Calculated properties

At the r2SCAN level, SrGaPuO5 [C2/c] shows a nearest neighbours (Ga–O) of 1.85 Å, a nearest neighbours (Pu–O) of 2.09 Å and a nearest neighbours (Sr–O) of 2.45 Å.

At the HSE06 level, MgAgAs-type TiPtGe (under 6 GPa pressure) shows a calculated smallest direct gap of 2.654 eV.

According to r²SCAN with HSE06 band edges, substitutional fluorine on the sulfur site in KTaS5 [P21/c] (4e site (0.45, 0.08, 0.05)) has a zero phonon line (hole capture at charge 0) of 1.26 eV.

According to r2SCAN, Yb4(AsO2)2(AsO3)(AsO4) [P1] has a mean Bader charge (Yb) of 1.95 e, a mean Bader charge (As) of 1.63 e and a mean Bader charge (O) of -1.30 e.

According to r2SCAN, Na2US3 [C2/m] (remark: the magnetic order is undecided) has a net magnetic moment of 0.3 μB/atom.

At the dielectric-dependent PBE0 level, a-Dy2Si2O7 deposited on GaN (remark: a learned potential made the glass; 4f levels left out) shows a calculated insulator gap of 7.259 eV.

According to r2SCAN, recoil-free γ-ray resonance absorption by antimony-121 in BaRh5Sb2 [Immm] has an isomer shift against InSb (Sb) of 2.12 mm/s, a quadrupole coupling (Sb) of -5.32 mm/s, a field gradient Vzz (Sb) of 12.1 ×10²¹ V/m² and a field gradient's asymmetry (Sb) of 0.11.

At the r2SCAN level, RbEuZrF7 [Cmcm] shows a magnetisation of 0.45 T.

At the r²SCAN+rVV10 level, ordered AlSb0.5As0.5 [I-42d] shows a field gradient Vzz (Al) of -0.23 ×10²¹ V/m², a field gradient's asymmetry (Al) of 0.32, a quadrupole coupling size (Al) of 0.798 MHz, a highest NQR line (Al) of 0.235 MHz, a field gradient Vzz (Sb) of -1.16 ×10²¹ V/m² and a field gradient's asymmetry (Sb) of 0.00.

At the r2SCAN level, TaNb6Al [Pm-3] shows a reflectance (450 nm) of 60 %, a reflectance (550 nm) of 62 %, a reflectance (633 nm) of 65 % and a reflectance (650 nm) of 65 %.

According to r²SCAN+rVV10, non-crystalline Ge40Sb9Te51 (remark: a learned potential made the glass) has a density of 5.622 g/cm³, a Young's modulus of 28.775 GPa, a mean coordination of 2.954, a mean bond length of 2.747 Å and a formation energy of 0.053 eV/atom.

At the HSE06 level, the (11-2) surface of Ca2TeO5 [C2/c] (ending in O over 2 O, from the bulk band edges) shows a surface ionization energy of 7.8 eV.

At the r2SCAN level, BaLa2WO7 [P21/c] shows an electron Frohlich coupling of 5.41, an electron polaron binding of 357 meV and a mean longitudinal polar phonon of 61 meV.

At the r2SCAN level, YPdCuGe2 [I-4m2] shows a field gradient Vzz (Cu) of 0.44 ×10²¹ V/m², a field gradient's asymmetry (Cu) of 0.00, a quadrupole coupling size (Cu) of 2.35 MHz, a highest NQR line (Cu) of 1.17 MHz, a field gradient Vzz (Ge) of 4.50 ×10²¹ V/m² and a field gradient's asymmetry (Ge) of 0.18.

According to PBEsol, Sr2TiPtO6 [I4/m] has a volume of 12 Å³/atom.

According to r2SCAN, CoNi2AuN [P4/mmm] has a states at Fermi level with spin-orbit coupling of 0.47 per eV per atom.

According to r²SCAN+rVV10, Ba4GaBr3 [P2/c] has a magnetisation of 0.013 T and a spin polarisation at Fermi level of -46 %.

According to r2SCAN, a configurationally random alloy of ScLuO3 [Ia-3] has a mixing energy of 14.9 meV/atom, an interaction parameter of 0.149 eV per shared site, a density of 6.91 g/cm³ and a volume above Vegard's law of 0.1 %.

At the r²SCAN+rVV10 level, a ZnS (0001)A [P63mc] [4H polytype]/BaTe3 (100) [P-421m] junction shows a work of separation of 0.708 J/m², a shortest distance across of 2.42 Å and an interface dipole of 0.400 eV.

At the r2SCAN level, L12 TiPt3 [Pm-3m] shows a field gradient Vzz (Ti) of 0.00 ×10²¹ V/m².

According to OFR2, 15R-carborundum has a hole mass (harmonic mean over directions) of 0.600 m_e. Measurements on SiC (4H, P63mc) find a hole mass of 1 m_e (300 K).

At the r²SCAN+rVV10 level, BiUS4 [P2/m] shows an energy above hull of 58 meV/atom, a cohesive energy of 4.53 eV/atom, a density of 5.91 g/cm³ and a formation energy with spin-orbit coupling of -1.007 eV/atom.

According to DD-r²SCANH with spin-orbit coupling, Pb7Ti4Sn3O21 [R3] has an excess of the least direct gap over the band gap by DD-r2SCANH of 0.03 eV.

According to r²SCAN+rVV10, RbEu2I5 [P21/c] has an energy above hull of 0.0 meV/atom, a cohesive energy of 3.46 eV/atom, a density of 5.42 g/cm³ and a formation energy with spin-orbit coupling of -1.825 eV/atom.